When Ti2NbRuN4 (P-6m2) is calculated with DFT (r2SCAN), the volume of the conventional unit cell is 80.95 Å³ and the number of atoms in the cell is 8.

When HoNd3O14Zr4 (R-3m) is calculated with DFT (r2SCAN), the volume of the conventional unit cell (hexagonal axes, 66 atoms) is 904.9 Å³.

When GeIr2Zn (Fm-3m) is calculated with PET-OMat-S (machine-learned potential), the volume of the conventional unit cell is 227.7 Å³, the number of atoms in the cell is 16 and the volume per atom is 14.23 Å³.

We ran r2SCAN+rVV10 on AcO3Rh (Pnma) and found that its volume of the conventional unit cell is 260.0 Å³ and its number of formula units Z is 4.